[r2SCAN] Mg2Ni6C (space group P4/mmm, no. 123): energy above hull = 65 meV/atom, cohesive energy = 4.44 eV/atom, states at Fermi level = 0.14 per eV per atom, unenhanced Sommerfeld coefficient = 2.97 mJ/(mol K²), density = 6.85 g/cm³